DFT results

Ti3Al (Pmmn) by r2SCAN meta-GGA => states at the Fermi level 0.77 per eV per atom
CrNiGe (P-62m) by r2SCAN meta-GGA => states at the Fermi level 0.36 per eV per atom
Y2AgAl (Fm-3m) by r2SCAN meta-GGA => states at the Fermi level 0.58 per eV per atom
Fr2PtSb (Amm2) by r2SCAN+rVV10 => states at the Fermi level 0.27 per eV per atom
CsAgMn2I8 (R-3) by r2SCAN+U+rVV10 => states at the Fermi level 0.55 per eV per atom
Ti4Ni5Cu (P4/mmm) by r2SCAN meta-GGA => states at the Fermi level 0.78 per eV per atom
K2CuCrS4 (Fddd) by r2SCAN+rVV10 => states at the Fermi level 0.45 per eV per atom
MnVTe3 (P2_1/m) by r2SCAN+rVV10 => states at the Fermi level 0.37 per eV per atom
Ce2CoGa9Ge2 (P4/nmm) by r2SCAN meta-GGA => states at the Fermi level 0.53 per eV per atom
Ba2Zn4AlGe3 (P-4m2) by r2SCAN meta-GGA => states at the Fermi level 0.24 per eV per atom
RbCd(SO4)2 (P-3) by r2SCAN meta-GGA => states at the Fermi level 0.68 per eV per atom
Ca4PdPt3 (P4/mmm) by r2SCAN meta-GGA => states at the Fermi level 0.20 per eV per atom
Tb3Os (Pnma) by r2SCAN meta-GGA => states at the Fermi level 0.64 per eV per atom
La3SbN (P4/mbm) by r2SCAN+rVV10 => states at the Fermi level 0.66 per eV per atom
Rh2AuZn9 (P4/mmm) by r2SCAN meta-GGA => states at the Fermi level 0.28 per eV per atom
Nb (P-1) by r2SCAN meta-GGA => states at the Fermi level 1.06 per eV per atom
MgTi (Cmme) by r2SCAN meta-GGA => states at the Fermi level 0.50 per eV per atom
TaW6Mo (P4/mmm) by r2SCAN meta-GGA => states at the Fermi level 0.34 per eV per atom
LaPt5Ge2 (Immm) by r2SCAN meta-GGA => states at the Fermi level 0.45 per eV per atom
Cu2RhGa (F-43m) by r2SCAN meta-GGA => states at the Fermi level 0.44 per eV per atom
Sc5Zr3 (Cmmm) by r2SCAN meta-GGA => states at the Fermi level 1.30 per eV per atom
ZnSb (Imm2) by r2SCAN+rVV10 => states at the Fermi level 0.25 per eV per atom
Sc2Ir2Ga (Immm) by r2SCAN meta-GGA => states at the Fermi level 0.44 per eV per atom
Zr5In6 (Immm) by r2SCAN meta-GGA => states at the Fermi level 0.53 per eV per atom